{"compound": "Gd₃AlO₆", "space_group": "Cmc2₁", "method": "a switching path (energies and Berry phases in r2SCAN+rVV10)", "ideal switching field [MV/cm]": 71.9}